DFT results

crystal; symmetry; functional; result
2H-CuGaO2; -; DFT (r2SCAN); "1D RMS atomic displacement (O, 0 K) 4.9 pm; 1D RMS atomic displacement (O, 300 K) 6.9 pm; 1D RMS atomic displacement (Cu, 0 K) 4.7 pm; 1D RMS atomic displacement (Cu, 300 K) 10.0 pm; 1D RMS atomic displacement (Ga, 0 K) 3.5 pm; 1D RMS atomic displacement (Ga, 300 K) 6.3 pm"
CdHg2MgS4; #121; DFT (r2SCAN); "1D RMS atomic displacement (Mg, 0 K) 6.1 pm; 1D RMS atomic displacement (Mg, 300 K) 12.5 pm; 1D RMS atomic displacement (S, 0 K) 5.4 pm; 1D RMS atomic displacement (S, 300 K) 12.6 pm; 1D RMS atomic displacement (Cd, 0 K) 4.8 pm; 1D RMS atomic displacement (Cd, 300 K) 14.1 pm"
CdCu2S3SiTe; #8; DFT (r2SCAN); "1D RMS atomic displacement (Cd, 0 K) 4.6 pm; 1D RMS atomic displacement (Cd, 300 K) 12.7 pm; 1D RMS atomic displacement (Te, 0 K) 3.8 pm; 1D RMS atomic displacement (Te, 300 K) 10.0 pm"
chalcopyrite BCuSe2; #122; DFT (r2SCAN); "1D RMS atomic displacement (B, 0 K) 5.9 pm; 1D RMS atomic displacement (B, 300 K) 8.1 pm; 1D RMS atomic displacement (Cu, 0 K) 4.8 pm; 1D RMS atomic displacement (Cu, 300 K) 10.3 pm; 1D RMS atomic displacement (Se, 0 K) 3.7 pm; 1D RMS atomic displacement (Se, 300 K) 7.4 pm"